DFT results

We ran DFT (r2SCAN) on orthorhombic Ca3SbN (Cmcm) and found that its unit cell volume (Z = 4) is 476.4 Å³.